DFT results

r²SCAN predicts that Mg8AuZn2 [C2/m] has an energy width ΔE of the hyperbolic window of 0.00 eV and a mean imaginary part of the interband dielectric function from 800 to 2500 nm of 52.

r²SCAN predicts that YPd2In3 [Immm] has an energy width ΔE of the hyperbolic window of 0.00 eV and a mean imaginary part of the interband dielectric function from 800 to 2500 nm of 34.